compound	symmetry	case	functional	compression modulus [GPa]
Ca3Pt7Au2	R-3m	-	DFT-r2SCAN	151
TaHf<sub>3</sub>N<sub>2</sub>	P2<sub>1</sub>/m	-	DFT-r2SCAN	217
AlPt<sub>6</sub>Zr	P4/mmm	-	DFT-HSE06	243
VNb2C2	Immm	-	DFT-PBEsol	240
CoMnB	Fmmm	-	DFT-r2SCAN	201
Al<sub>4</sub>Se<sub>3</sub>S<sub>2</sub>	C2/m	-	PET-OMat-S (machine-learned potential)	55
Ga<sub>4</sub>Cu<sub>2</sub>Y<sub>3</sub>	C2/m	-	DFT-r2SCAN	84
RuAuBe2	Fm-3m	-	DFT-r2SCAN	210
K<sub>2</sub>P<sub>3</sub>	Fmmm	-	r2SCAN+rVV10	21
Ni<sub>4</sub>CaP<sub>2</sub>	P4<sub>2</sub>/mnm	-	DFT-r2SCAN	163
Sc<sub>6</sub>PtSe<sub>5</sub>	C2/m	-	DFT-r2SCAN	71
CaBi<sub>6</sub>O<sub>20</sub>P<sub>4</sub>	P-1	-	r2SCAN+rVV10	77
Ga<sub>15</sub>InN<sub>16</sub>	I-43m	-	DFT-r2SCAN	192
GaPt<sub>4</sub>Ti<sub>5</sub>	P4/mmm	-	DFT-r2SCAN	184
TaMoSSe3	P-3m1	at 8 GPa	r2SCAN+D3(BJ)	101
Zn4Ta2O9	P-3c1	-	DFT-r2SCAN	178
SmPd₂Si₂	#139	-	DFT-r2SCAN	139
Cr<sub>2</sub>YSi<sub>2</sub>	I4/mmm	-	DFT-r2SCAN	101
BaGa2Al2	I4/mmm	-	DFT-r2SCAN	57
2H delafossite InCuO<sub>2</sub>	-	-	DFT-r2SCAN	140
V8O9	R-3c	-	r2SCAN+U	175
Pd<sub>5</sub>Sc<sub>4</sub>Sr	P4/mmm	-	DFT-r2SCAN	96
CoSi64	P-43m	-	DFT-r2SCAN	97
Bi<sub>2</sub>Ca<sub>3</sub>Se<sub>6</sub>	R-3m	-	r2SCAN+rVV10	40